Computed values

Mo<sub>4</sub>TcSiB<sub>2</sub> (Amm2, orthorhombic) / isotropic Eliashberg theory in r2SCAN / superconducting temperature by isotropic Eliashberg theory 8.2 K